First-principles data

- K3BAs2 [C2/c, No. 15], oxygen-on-arsenic substitution, in the growth that favours it most: r2SCAN+rVV10 with HSE06 band edges formation energy ΔEf with the Fermi level at the center of the bandgap 0.80 eV
- PuHI2 [R3m, No. 160]: r2SCAN+rVV10 electric field gradient Vzz at H -0.39 ×10²¹ V/m², H quadrupolar asymmetry parameter ηQ 0.01, modulus of the hydrogen nuclear quadrupole coupling e²Qq/h 0.027 MHz, highest ν_NQR(H) 0.020 MHz
- Cu3MgSr2As4 [P-4m2, No. 115]: DFT-r2SCAN ρλ along the worst axis 654 ×10⁻¹⁶ Ω m²
- Pr3RuI3 [P21/m]: r2SCAN+rVV10 occupation n_5d per Pr atom 2.1, mean energy of the filled praseodymium 5d states measured from the Fermi level -2.50 eV, occupation n_4d per Ru atom 7.5, mean energy of the filled ruthenium 4d states measured from the Fermi level -1.96 eV, occupation n_5p per I atom 5.3, mean energy of the filled iodine 5p states measured from the Fermi level -4.45 eV
- amorphous germanium-selenium-sulfur (13 at.% Ge, 37 at.% Se and 50 at.% S): r2SCAN+rVV10 (remark: a learned potential made the glass) dens. 3.147 g/cm^3, E 11.6 GPa, mean coordination number (MCN) 2.26, bond length (mean) 2.239 Å, energy of formation -0.0370 eV per atom
- NbRuIrCo [Pmmm], +0.8% biaxial strain in the (001) plane: HSE03+SOC average volume per atom 13.7 Å³/atom
- double perovskite OsInSr2O6: DFT-r2SCAN ratio of bulk to shear moduli (K/G) 2.33, longitudinal sound velocity 5.94 km s⁻¹, transverse sound velocity 3.10 km s⁻¹, mean sound speed 3.47 km s⁻¹, Debye temperature TD 438 K, lower limit of lattice thermal conductivity 1.2 W/m·K
- VRhMnSe4 [P1, No. 1]: DFT-r2SCAN bulk modulus K 64 GPa
- C2/c MgGeO3(110) on Cmce Bi2TeO6(111): r2SCAN+rVV10 work of separation (WoS) 1.14 J/m², smallest cross-interface atomic separation 2.03 Å, interfacial dipole 0.567 eV
- Pd5NiB [Cm, No. 8]: DFT-r2SCAN ΔHf -0.13 eV per atom
- Pd2CaAsP [I4mm, No. 107]: DFT-r2SCAN 450 nm reflectance 39 %, 550 nm reflectance 49 %, 633 nm reflectance 47 %, 650 nm reflectance 45 %
- CoHPO3·H2O [Pca21]: r2SCAN+U+rVV10 mean Co Bader volume 9.2 Å3, mean H Bader volume 4.4 Å3, mean P Bader volume 3.6 Å3, mean O Bader volume 15.2 Å3
- Bi3Au4Pd2 [C2/m, No. 12]: DFT-r2SCAN λ_dip (reflectance) 650 nm, reflectivity at the dip 57 %
- CaPdCuP2 [I-4m2]: DFT-r2SCAN ρλ along the worst axis 19.4 ×10⁻¹⁶ Ω m²
- WFeB [Pnma], (001) surface, ending in Fe over B: DFT-r2SCAN E_surf 3.25 J/m²
- Pt2IrNi [Cmmm, No. 65]: DFT-r2SCAN density of states at the Fermi level with spin-orbit coupling 0.78 per eV per atom, E_coh with spin-orbit coupling 5.36 eV per atom
- InAl4AsSb4 [R3m], (11-20) surface, 6.5 Å film: DFT-HSE06 E_vac − E_CBM 4.66 eV
- Sm3Os2O10 [P-1]: DFT-r2SCAN PDOS(EF) of samarium 5d orbitals per eV per atom of Sm 0.048, PDOS(EF) of osmium 5d orbitals per eV per atom of Os 0.74, PDOS(EF) of oxygen 2p orbitals per eV per atom of O 0.14
- WZnN2 [P63/mmc, No. 194], lithium-on-zinc substitution: DD-RSH-CAM (-/0) level relative to the valence band maximum 0.01 eV, (-/0) level's depth below the conduction band minimum 0.83 eV
- (111) CaO2 surface [C2/c, No. 15], O termination above Ca, O and O, from the bulk band edges: DFT-HSE06 surface ionisation energy 5.47 eV
- YCaSeS [P4/mmm, No. 123], 3 + 3 superlattice: r2SCAN+SOC (remark: doubtful: it includes the strain energy of another functional's geometry) ΔHf -2.25 eV per atom
- Sr6Te3SeS2 [C2/m, No. 12], mobile holes (h⁺): HSE06 + spin-orbit coupling peak τ-scaled power factor σS²/τ at 300 K 2.8 ×10¹⁰ W/(m K² s), peak τ-scaled power factor σS²/τ at 600 K 9.2 ×10¹⁰ W/(m K² s), peak τ-scaled power factor σS²/τ at 900 K 18 ×10¹⁰ W/(m K² s)
- N2S3O2 [C2/c, No. 15], at 4 GPa: r2SCAN+D3(BJ) average volume per atom 14.1 Å³/atom
- MoW3S5Te3 [P3m1, No. 156], antimony-on-tungsten substitution (site 1 of 3), 1 in 9: rVV10 substitution energy E_sub 3.87 eV
- C26H16CuN4O4 [P-1, No. 2]: r2SCAN+rVV10 effective mass of electrons 23.00 m0
- Ti2Cs3Cl9 [P63/mmc, No. 194]: r2SCAN+U+rVV10 calculated Eg 1.72 eV
- VTaPaO6 [P-31c, No. 163]: r2SCAN+U separation of the two highest valence bands in the VBM spin channel 0.00 eV
- Pd12Au3Ge [P4/mmm]: DFT-r2SCAN ΔHf -0.13 eV per atom
- Be2TlRbF6 [Imma, No. 74]: DFT-r2SCAN mh* (∥ a) 1.0 m0, m*h,b 1.9 m0, hole mass parallel to the c-axis 3.4 m0
- ZnP2N4 [R-3]: DFT-r2SCAN occupation n_3d per Zn atom 9.9, occupied Zn 3d band centre relative to the VBM -5.35 eV, occupation n_3p per P atom 1.4, occupied P 3p band centre relative to the VBM -7.23 eV, occupation n_2p per N atom 4.5, occupied N 2p band centre relative to the VBM -3.87 eV
- ScLi5O4 [P2/m, No. 10]: DFT-r2SCAN electron density-of-states effective mass 2.3 m0, effective density of states in the conduction band at 300 K 8.6e+19 per cm³, energy offset of the second conduction band from the first 1.65 eV, effective mass of holes 2.4 m0, DOS effective mass m*_DOS (holes) 3.9 m0, valence-band effective DOS at 300 K 1.9e+20 per cm³
- ordered Zn0.25Cd0.75At2 [P-3m1, No. 164]: PET-MAD-S 1.6+D3(BJ) (machine-learned potential) second-order elastic constant C44 7.07 GPa, maximum zone-centre phonon frequency ω_max of the modelled cell 134.3 1/cm, CdAt2–ZnAt2 mixing energy (P-3m1 endmembers as reference) 3.224 meV per atom, VRH Poisson's ratio 0.298